Calculations on La4PtZn3 in P4/mmm with r2SCAN yield a states at the Fermi level of 0.87 per eV per atom.